Calculated properties

According to phonons at Γ and the response to a field (r²SCAN), CdAs2 (cadmium diarsenide) in Pna21 (temperature: 900, bands: hse06, carriers: electrons, doping: 19) has a DC dielectric constant specified in the AMSET settings of 12.6 and an effective polar optical phonon energy ħω_po of 16 meV. According to phonons at Γ and the response to a field (r²SCAN+rVV10), Cd2 Hg1 Se3 in Cc has a DC dielectric constant specified in the AMSET settings of 13.9 and an effective polar optical phonon energy ħω_po of 17 meV. At the phonons at Γ and the response to a field (r²SCAN+rVV10) level, K1 S1 Se1 Te2 Tl3 in P21 (temperature: 300, bands: hse06, carriers: electrons, doping: 19) shows a DC dielectric constant specified in the AMSET settings of 26.2 and an effective polar optical phonon energy ħω_po of 11 meV. According to phonons at Γ and the response to a field (r²SCAN+rVV10), LiSrSb in Pnma has a DC dielectric constant specified in the AMSET settings of 16.2 and an effective polar optical phonon energy ħω_po of 21 meV. According to phonons at Γ and the response to a field (r²SCAN+rVV10), As2 Ba1 Si1 in I-42d (temperature: 600, bands: hse06, carriers: holes, doping: 19) has a DC dielectric constant specified in the AMSET settings of 15.8 and an effective polar optical phonon energy ħω_po of 20 meV.